Compound; Space group; System; Functional; V0 (PBEsol) [Å³ per atom]; Formation energy calculated with the PBEsol functional [eV atom⁻¹]; Maximum local magnetic moment (PBEsol) [μB]
SrNi5P2; Immm; compare: mixture; DFT-PBEsol; 13.27; -0.615; 0.00